At the Kwant, on bands from HSE06 with spin-orbit coupling level, SrSe3 (Pc, No. 7) (plane: (1 0 -1), donors: 10, acceptors: 10, bias: 0.3, permittivity: 13.6) (remark: with a chosen permittivity of 13.6) shows a reverse tunneling current at V_R = 0.3 V of 5.6 log₁₀ of A/cm², a zero-bias specific tunnel resistance of -4.6 log₁₀ of Ω cm² and a J_peak (forward tunnelling) of 2.5 log₁₀ of A/cm².